Computed values

| crystal | space group | system | method | remark | result |
|---|---|---|---|---|---|
| Ba3Fe2WO9 | P-3m1 | - | r2SCAN+U | - | heat capacity C$_{v}$ at 50 K 57 J/(mol K); heat capacity C$_{v}$ at 100 K 146 J/(mol K); heat capacity C$_{v}$ at 200 K 253 J/(mol K); heat capacity C$_{v}$ at 298 K 304 J/(mol K); heat capacity C$_{v}$ at 600 K 354 J/(mol K); heat capacity C$_{v}$ at 1000 K 366 J/(mol K) |
| amorphous Ge36S64 | - | - | r2SCAN+rVV10 | a learned potential made the glass | S$_{vib}$(300 K) 3.69 k_B per atom; zero-point energy (ZPE) 41.8 meV per atom |
| Zr$_{2}$Si | I4/mcm | - | a learned potential, harmonic, at constant volume, without any electrons' part, on a structure that the potential relaxed and DFT didn't | - | harmonic vibrational heat capacity at T = 298 K using a machine-learning force field (MLFF) 68.1 J/(mol K) |
| Li$_{2}$C$_{2}$N$_{8}$·2H$_{2}$O | P$\bar{1}$ | - | r2SCAN+rVV10 | - | vibrational entropy at 50 K 16 J/(mol K); vibrational entropy at 100 K 54 J/(mol K); vibrational entropy at 200 K 133 J/(mol K); vibrational entropy at 298 K 205 J/(mol K); vibrational entropy at 600 K 389 J/(mol K); vibrational entropy at 1000 K 567 J/(mol K) |
| Cs2CuF4 | Cmce | - | r²SCAN | - | vibrational entropy at 50 K 37.8 J/(mol K); vibrational entropy at 100 K 95.9 J/(mol K); vibrational entropy at 200 K 184.1 J/(mol K); vibrational entropy at 298 K 245.0 J/(mol K); vibrational entropy at 600 K 361.2 J/(mol K); vibrational entropy at 1000 K 449.4 J/(mol K) |
| Pd5Al6 | P-3m1 | - | r2SCAN, quasi-harmonic to first order, at constant pressure, with the electrons' part, if any | - | C$_{p}$(300 K) from r2SCAN 261 J/(mol K) |
| BaFe2In9 | P6/mmm | - | r²SCAN | - | E$_{hull}$ 95 meV per atom; cohesive energy E$_{c}$ 2.87 eV/atom; DOS(E$_{F}$) 0.32 per eV per atom; band-structure Sommerfeld coefficient γ$_{band}$ 9.1 mJ/(mol K²); density 7.25 g/cc |
| TaNb$_{6}$Mo$_{2}$ | C2/m | - | r²SCAN | - | E$_{hull}$ 5 meV per atom; cohesive energy E$_{c}$ 6.50 eV/atom; DOS(E$_{F}$) 1.03 per eV per atom; band-structure Sommerfeld coefficient γ$_{band}$ 21.78 mJ/(mol K²); density 9.86 g/cc; DFT+SOC formation energy -0.075 eV/atom |
| Mn$_{3}$Co | I4/mmm | - | r²SCAN | - | E$_{hull}$ 71 meV per atom; cohesive energy E$_{c}$ 3.70 eV/atom; DOS(E$_{F}$) 0.45 per eV per atom; band-structure Sommerfeld coefficient γ$_{band}$ 4.20 mJ/(mol K²); density 7.16 g/cc |
| La3LuCo4Sn2 | Amm2 | at 1.5 GPa | PBEsol+DMFT | - | Sommerfeld coefficient γ 32.65 mJ/(mol K²) |
| Mg$_{6}$In$_{2}$Al | C2/c | - | r²SCAN | - | E$_{hull}$ 74 meV per atom; cohesive energy E$_{c}$ 2.10 eV/atom; DOS(E$_{F}$) 0.42 per eV per atom; band-structure Sommerfeld coefficient γ$_{band}$ 9.00 mJ/(mol K²); density 3.36 g/cc |
| Rb$_{2}$KNi$_{2}$F$_{7}$ | I4/mmm | - | r2SCAN+U | - | vibrational entropy at 50 K 28 J/(mol K); vibrational entropy at 100 K 103 J/(mol K); vibrational entropy at 200 K 242 J/(mol K); vibrational entropy at 298 K 343 J/(mol K); vibrational entropy at 600 K 541 J/(mol K); vibrational entropy at 1000 K 691 J/(mol K) |
| BaLa$_{2}$Zn$_{6}$ | P6/mmm | - | r²SCAN | - | E$_{hull}$ 62 meV per atom; cohesive energy E$_{c}$ 2.37 eV/atom; DOS(E$_{F}$) 0.87 per eV per atom; band-structure Sommerfeld coefficient γ$_{band}$ 18.45 mJ/(mol K²); density 6.16 g/cc |
| PtCuZn | Imm2 | - | r²SCAN | - | E$_{hull}$ 68 meV per atom; cohesive energy E$_{c}$ 4.05 eV/atom; DOS(E$_{F}$) 0.29 per eV per atom; band-structure Sommerfeld coefficient γ$_{band}$ 2.04 mJ/(mol K²); density 13.33 g/cc; DFT+SOC formation energy -0.345 eV/atom |
| La$_{2}$Co$_{4}$Ge$_{3}$As | Amm2 | fixed La$_{2}$Co$_{4}$Sb$_{3}$As cell | PBEsol+DMFT | - | Sommerfeld coefficient γ 69.17 mJ/(mol K²) |
| Fe$_{4}$Ni$_{5}$ | Immm | - | r²SCAN | - | E$_{hull}$ 88 meV per atom; cohesive energy E$_{c}$ 4.68 eV/atom; DOS(E$_{F}$) 0.68 per eV per atom; band-structure Sommerfeld coefficient γ$_{band}$ 14.40 mJ/(mol K²); density 8.49 g/cc |